[r²SCAN] orthorhombic Ga2Co in Fddd, orthorhombic (remark: metallic, and in good metals electrons carry most of the heat): Pugh ratio (K/G) = 2.25, compressional wave velocity = 4.78 km/s, shear-wave speed c_s = 2.53 km/s, mean sound speed = 2.82 km/s, Debye temperature (Θ_D) = 348 K, κ_ph,min = 0.94 W/(m K)
[r²SCAN] orthorhombic Ca5Si2 in Pbam, orthorhombic: calculated band-gap energy = 0.00 eV
[r²SCAN] tetragonal Be15SiB2C6 in P-4m2, tetragonal: bulk modulus B_0 = 194 GPa
[GFN1-xTB (tight binding)] α-titanium, -0.5% uniaxial strain along [11-20] (remark: without LO-TO splitting): top zone-centre optical mode = 307 cm^-1
[r²SCAN] orthorhombic ordered Hf1.5Zr0.5Ga in Fmm2, orthorhombic: bulk modulus B_0 = 122 GPa
[r²SCAN] BaCu2Se2 in Pnma, +1.5% biaxial strain in the (001) plane: threshold energy for strong absorption (10 per micrometer) = 2.118 eV, spectral reflectance at 589 nm = 30.33 %, index of refraction at 589 nm = 3.383, 589 nm extinction coefficient = 0.462, index of refraction at 193 nm = 2.288, 193 nm extinction coefficient = 1.935
[GGA-PBEsol] trigonal Al6Cu2CoRh in P3m1, trigonal, Fe substitutional on Al (next to 6 Al, 1 Co, 1 Cu and 3 Rh), 1 in 18: substitution energy E_sub = 1.97 eV
[r²SCAN] TiPdPtCu in F-43m: volume-normalized absorption cross section of a small nanosphere in water (400–700 nm) = 11 μm²/μm³, volume-normalized absorption cross section of a small nanosphere in water (700–1350 nm) = 6.4 μm²/μm³
[r2SCAN+U] trigonal WMnCoO6 in P-31c, trigonal: cobalt 3d occupation number per atom = 7.1, VBM-referenced center of mass of the occupied Co 3d partial DOS = -2.55 eV, manganese 3d occupation number per atom = 4.8, VBM-referenced center of mass of the occupied Mn 3d partial DOS = -4.27 eV, tungsten 5d occupation number per atom = 2.9, VBM-referenced center of mass of the occupied W 5d partial DOS = -4.97 eV
[r2SCAN with spin–orbit coupling] triclinic C17H14O4 in P-1, triclinic: spin splitting ΔE_VB = 0.00 meV, k-linear spin-splitting coefficient of the valence band = 0.00 eV Å, conduction-electron spin splitting = 0.00 meV, spin-splitting parameter α of the conduction band = 0.00 eV Å
[r²SCAN] cubic HfMg6O8 in Fm-3m, cubic: 11 component of the elastic stiffness tensor in Voigt notation = 233 GPa, 12 component of the elastic stiffness tensor in Voigt notation = 90.3 GPa, 44 component of the elastic stiffness tensor in Voigt notation = 125 GPa
[r2SCAN and r2SCAN+rVV10] rhombohedral HgK4P2 in R-3m, rhombohedral: ε_s = 7.6
[r²SCAN] monoclinic CdZnHgSe3 in Cc, monoclinic, +2% uniaxial strain along [010], other dimensions held: lowest zone-centre optic mode frequency (negative when imaginary) = 27.59 cm^-1
[r2SCAN with spin–orbit coupling] orthorhombic Pt2ScSi in Cmcm, orthorhombic, p-type transport (remark: The undoped crystal's own electrons and holes change the coefficient by 10 μV/K or more up to 10²¹ per cm³ at 300 K, up to 10²¹ at 600 K and up to 10²¹ at 900 K, and the second set's often at heavier doping and lower temperature too. Those values hang on the overlap, and on giving electrons and holes the same relaxation time): thermopower at 600 K for a doping level of 1e+18 cm⁻³ = 6 μV/K, thermopower at 600 K for a doping level of 1e+19 cm⁻³ = 6 μV/K, thermopower at 600 K for a doping level of 1e+20 cm⁻³ = 6 μV/K, thermopower at 600 K for a doping level of 1e+21 cm⁻³ = 5 μV/K
[HSE06 with spin–orbit coupling] monoclinic MgBi2S4 in C2/m, monoclinic: S_undoped(900 K) with DOS scattering = -682 μV/K
[MACE-MPA-0 (machine-learned potential)] Sb2S2Se in Immm: V/N = 28.3 Å3/atom
[r2SCAN+U+rVV10] triclinic Ge2WF8 in P-1, triclinic: mean W spin magnetic moment including the spin polarization it induces = 2 μ_B
[r2SCAN shifted to the HSE06 gap] KCu4(AsO4)3 in C2/c: direct absorption onset at α = 1 μm⁻¹ = 3.86 eV, calculated excess of the optical onset over the energy gap = 0.06 eV, direct absorption onset at α = 10 μm⁻¹ = 4.15 eV, direct-transition absorption coefficient α(589 nm) = 0.00 per μm, ideal solar cell efficiency η (thickness L = 0.5 μm, direct absorption) = 0.1 %
[r2SCAN with HSE06 band edges] IrPS in P213, Cl on S's site (remark: further charges may be stable): full width at half maximum of the emission band at 300 K for hole capture at charge 0 = 0.30 eV
[r²SCAN] wurtzite CdS in P63mc, +1% uniaxial strain along [0001]: lowest zone-centre optic mode frequency (negative when imaginary) = 42.65 cm^-1, directionally averaged lattice thermal conductivity κ_L at 300 K = 14.98 W/(m K), κ_ph(300 K) perpendicular to the c axis = 14.59 W/(m K), κ_L along the c axis at 300 K = 15.77 W/(m K), κ_l,avg (300 K, no isotope scattering) = 15.76 W/(m K) [lab value: unstrained CdS (P63mc): thermal conductivity 0.16 W/(cm K) (283 K), thermal conductivity 20 W/(m K) (along c, 300 K); unstrained CdS (greenockite, P63mc): thermal conductivity 14 W/(m K) (in the basal plane)]
[r²SCAN] hexagonal ordered YSe0.25S0.75 in P63/mmc, hexagonal: shortest Y–S distance = 2.72 Å, shortest Y–Se distance = 2.94 Å
[r2SCAN+U] cubic FeRb3F6 in Fm-3m, cubic: highest spin moment in any atom-centred sphere = 4.09 μ_B
[r²SCAN] Th4CN3 in Pm-3m: redness minus yellowness (a* − b*) = -8.0
[r²SCAN] a-Al0.6Si0.32Y0.08O1.66 (remark: a learned potential made the glass): total dielectric constant (electronic + ionic) = 7.532
[HSE06] zinc orthosilicate-III: calculated direct band gap = 4.709 eV [lab value: Zn2SiO4 (willemite, R-3): band gap 5.4 eV]
[r2SCAN+rVV10] tetragonal BaGe2TeSe4 in I4122, tetragonal: volumetric mass density = 4.89 g/cc, E_hull (compound itself excluded from the hull) = 42 meV per atom, E_coh = 3.74 eV atom⁻¹
[r²SCAN] (-121) triclinic Ti3Gd4O12 surface in P-1, triclinic: surface energy per unit area = 1.20 J/m^2
[r²SCAN] orthorhombic MnMgP in Pnma, orthorhombic: mean atoms-in-molecules (AIM) basin volume for Mg = 5.8 Å3, mean atoms-in-molecules (AIM) basin volume for Mn = 13.8 Å3, mean atoms-in-molecules (AIM) basin volume for P = 26.3 Å3
[r²SCAN] triclinic distrontium divanadate (Sr2V2O7) in P-1, triclinic: Fröhlich polaron constant α of conduction electrons = 18.0, Fröhlich electron-phonon coupling parameter for holes = 7.74, effective LO phonon energy ħω_LO = 51 meV
[r²SCAN] rhombohedral GaTa2C in R-3m, rhombohedral: cell parameter a = 3.122 Å, c = 20.43 Å, volumetric mass density = 12.82 g/cc, mean nearest-neighbour distance = 2.336 Å [lab value: GaTa2C (P63/mmc): density 13.01 g/cm³ (X-ray diffraction)]
[r2SCAN+rVV10] rock salt-type VN(110)–Au(111) interface: interfacial cleavage energy = 2.12 J/m^2, adhesion energy W_ad (capped at twice the metal's surface energy) = 2.12 J/m^2, contact angle (CA) = 43 deg, film–substrate separation = 2.26 Å
[r2SCAN+U] tetragonal ZrCrF6 in I4/mmm, tetragonal: m*_DOS (electrons) = 11 m0, 300 K effective density of conduction-band states N_C = 9.4e+20 per cm³, gap to the next-higher conduction band in the same spin channel = 0.29 eV, m_h* = 31 m0, m_h* (DOS) = 15 m0, valence band effective density of states N_v at 300 K = 1.4e+21 per cm³